Within r²SCAN+rVV10, orthorhombic GaK2RbSb2 in Ibam is found to have a magnitude of the K quadrupole coupling constant of 3.63 MHz, a maximum potassium nuclear quadrupole resonance (NQR) frequency of 1.84 MHz, a zz component of the Ga electric-field-gradient tensor in its principal axis system of 0.95 ×10²¹ V/m², an EFG asymmetry parameter η at the Ga site of 0.39, a magnitude of the Ga quadrupole coupling constant of 3.93 MHz and a maximum gallium nuclear quadrupole resonance (NQR) frequency of 2.02 MHz.
Within r2SCAN, orthorhombic Pt4PdV3 in Pmmm is found to have a formation energy per atom of -0.5 eV/atom.